DFT-PBEsol run on Zr3Hf3GeSi2 (space group P-62m) finished: cell volume (9 atoms) = 171.5 Å³
DFT-PBE run on Al2AsP (space group R3m) finished: cell volume (hexagonal axes, 12 atoms) = 269.0 Å³, volume per atom = 22.42 Å³
DFT (r2SCAN) run on Ag3F8Fe (space group P1) finished: cell volume = 197.2 Å³, number of formula units Z = 1
rMS-RPBEl run on LaN2 (space group Fm-3m) finished: cell volume = 199.3 Å³, number of atoms in the cell = 12, volume per atom = 16.61 Å³